Computed values

Q: What does rMS-RPBEl give for tetragonal ordered Hf0.5Zr0.5Zn6In [I4/mmm, No. 139]?
A: The unit cell volume is 537.3 Å³, the number of atoms in the cell is 32 and the volume per atom is 16.79 Å³.